CrFeCoZn (F-43m) was studied in PBEsol, where its unit cell volume equals 192.2 Å³ and its number of atoms in the cell equals 16.
Within MACE-MPA-0 (machine-learned potential), InAl4N2P3 (I-4m2, No. 119) is found to have a unit cell volume of 334.7 Å³, a number of formula units Z of 2 and a volume per atom of 16.74 Å³.
Within PET-OMat-S (machine-learned potential), Ni3IrCo4 (C222) is found to have a unit cell volume (16 atoms) of 182.4 Å³.
Ba2BiInS5 (Cmc2_1, No. 36) was studied in PBEsol, where its unit cell volume equals 953.3 Å³ and its number of atoms in the cell equals 36.
BaSrFe2Rh2P4 (C222, No. 21) was studied in HSE06, where its unit cell volume (20 atoms) equals 359.3 Å³.
Within PBEsol, CrNbO4 (chromium niobate) (Cmmm, No. 65) is found to have a unit cell volume of 127.6 Å³, a number of atoms in the cell of 12 and a volume per atom of 10.63 Å³.
Fe7SnAl4 (P-3m1, No. 164) was studied in SevenNet-l3i5 (machine-learned potential), where its unit cell volume (12 atoms) equals 155.9 Å³ and its volume per atom equals 12.99 Å³.
Within HSE06, Pb3(PO4)2 (lead phosphate) (C2/c, No. 15) is found to have a unit cell volume of 811.2 Å³, a number of formula units Z of 4 and a volume per atom of 15.60 Å³.
rocksalt lanthanum nitride (Fm-3m, No. 225) was studied in BEEF-vdW, where its unit cell volume equals 151.1 Å³ and its number of atoms in the cell equals 8.
Rh2Pt3 (I4/mmm, No. 139) was studied in PET-OMat-S (machine-learned potential), where its unit cell volume equals 149.7 Å³, its number of atoms in the cell equals 10 and its volume per atom equals 14.97 Å³.
TaGe (F-43m) was studied in PBEsol, where its unit cell volume equals 194.1 Å³ and its number of formula units Z equals 4.
CsCeF6 (P4_2/m, No. 84) was studied in r2SCAN, where its unit cell volume equals 335.4 Å³ and its number of formula units Z equals 2.
WN (tungsten mononitride) (P6_3/mmc, No. 194) was studied in PBE, where its unit cell volume (Z = 2) equals 41.46 Å³.
Mg2FeO4 (Cmmm, No. 65) was studied in r²SCAN+U, where its unit cell volume (Z = 2) equals 142.5 Å³.
diamond-cubic germanium was studied in PBE, where its unit cell volume (8 atoms) equals 191.8 Å³ and its volume per atom equals 23.97 Å³.
Within BEEF-vdW, Al4TiSnO10 (Amm2) is found to have a unit cell volume of 350.4 Å³ and a number of formula units Z of 2.